compound	symmetry	method	hydrostatic bulk modulus [GPa]
F1 O3 Ta1 Zn1	P-1	r2SCAN	43.0
B6 Ba7 Ga1 O18	R-3	r2SCAN	66.7
Ba3 Ca1 F8	I4/mmm	r2SCAN	66.1
Mg5 Ni1 Rh4	P4/mmm	r2SCAN	120
stephanite (Ag5SbS4)	-	r2SCAN	37.1
As4 Ba1 Ca5	C2/m	r²SCAN+rVV10	23.9
Tb7RhBr12	R-3	r²SCAN+rVV10	16.5
F8 Mg1 Sb2	C2/m	r²SCAN+rVV10	30.7
Ta2Nb3O12	Pbcn	r2SCAN	65.9